Calculated properties

- Co5Ta4As5 (I-4), phosphorus on the arsenic site (PAs), 8g position, fractional coordinates 0.09, 0.21, 0.75, growth environment where the defect forms most readily: r²SCAN with HSE06 band edges formation energy at the VBM for charge state +2 -0.30 eV, formation energy at the VBM for charge state +1 -0.16 eV, formation energy at the VBM for charge state 0 0.58 eV